DFT results

## Hf2ZrC3 [P-3m1], neutral carbon self-interstitial, 24-atom supercell, referenced to the pure elements
PBEsol results
formation energy: 4.01 eV

## CdTiGeO5 [Cc]
r2SCAN results
calculated least direct gap: 3.14 eV

## 2H-SiC, +1% (0001) biaxial strain
PBEsol results
transverse speed of sound in a polycrystal: 7.569 km/s
elastic Debye temperature: 1131 K
observed: unstrained SiC (3C, F-43m): Debye temperature = 1200 K (quoted as acoustic-phonon Debye temperature, approximate); unstrained SiC (phase not stated): transverse speed of sound = 7.8 km/s (ceramic, armour-grade tile, density 3.154 g/cm3, ultrasonic)

## ThTi2O6 [C2/c]
PBEsol results
static dielectric constant: 34.2

## CsNaTiO3 [Cmcm]
r²SCAN+rVV10 results
net magnetic moment: 0.00 μB per atom

## MnPtBe [P4/nmm]
r2SCAN results
volume: 13.8 Å³ per atom

## YRe2AlC [Cmcm]
r2SCAN results
volume: 16.1 Å³ per atom

## CdSb2S3Br2 [P-3m1]
r²SCAN+rVV10 results
density: 4.86 g/cm³
energy above competing phases: 59 meV/atom
cohesive energy: 2.93 eV/atom

## C15 CaPd2 [Fd-3m]
r2SCAN results
share of sunlight that a flat surface absorbs: 40 %
plasmonic quality −ε1/ε2 at 633 nm: 0.62
reflectance at 633 nm: 64 %
transmittance of daylight through a film 10 nm thick: 32 %

## FeNi3H [Pm-3m]
r2SCAN results
largest atomic moment: 3.38 μB
magnetisation: 1.25 T
size of the spin polarisation at Fermi level: 44 %
lead of parallel spins over the best other order: 26 meV per magnetic atom

## L12 ScGa3 [Pm-3m]
r2SCAN results
formation energy: -0.51 eV per atom

## CuC4N3 [P21]
HSE06 results
calculated band gap: 3.51 eV